compound; symmetry; case; method; remark; result
orthorhombic BeSiN2; Pna21; interstitial Si, in the growth that favours it most; r²SCAN with HSE06 band edges; further charges may be stable; "defect formation energy at the valence band maximum (q = 0) 11.58 eV; defect formation energy at the valence band maximum (q = -1) 16.94 eV"
C16H14N2O; P-1; -; HSE; -; calculated Eg 3.94 eV